Computed values

Within PET-MAD, Be4AlO4N (R-3m) (temperature: 2400) is found to have a difference between the highest and lowest coefficients of linear thermal expansion along the lattice axes over 300–2400 K, from molecular dynamics with a universal machine-learning interatomic potential of 4.4 10⁻⁶/K.